Computed values

a (110)-oriented Ti3HfN4 surface [Cmmm] (terminated by half a layer of Ti over 2 N) was studied in r²SCAN, where its γ_surf equals 3.12 J/m².